Simulation summary

* La5Y2Ga7O21 (R3): a learned potential, harmonic, on a structure that the potential relaxed and DFT didn't upper edge divided by lower edge of the lowest-frequency gap in the phonon spectrum computed with a machine-learning force field (1 without a gap) 1.05, ZPE (MLIP) 61.8 meV per atom, vibrational entropy at 298 K from a machine-learning potential 728 J/(mol K)
* K$_6$CoS$_4$ (P6$_3$mc, hexagonal): r²SCAN+rVV10 phonon contribution to the entropy (T = 50 K) 45 J/(mol K), phonon contribution to the entropy (T = 100 K) 144 J/(mol K), phonon contribution to the entropy (T = 200 K) 298 J/(mol K), phonon contribution to the entropy (T = 298 K) 399 J/(mol K), phonon contribution to the entropy (T = 600 K) 586 J/(mol K), phonon contribution to the entropy (T = 1000 K) 726 J/(mol K)
* MnSi$_2$, thin (001)-oriented layer, ca. 15 Å thick, outermost silicon exchanged for germanium: PBEsol+DMFT Sommerfeld parameter γ 14.409 mJ/(mol K²)
* La$_3$Ag$_4$Zn$_4$ (Immm, orthorhombic): r2SCAN energy above the hull (EAH) 52 meV per atom, cohesive energy 2.93 eV per atom, density of states at the Fermi energy 0.80 per eV per atom, bare linear specific-heat coefficient γ$_b$ 20.7 mJ/(mol K²), ρ$_{calc}$ 7.57 g/cc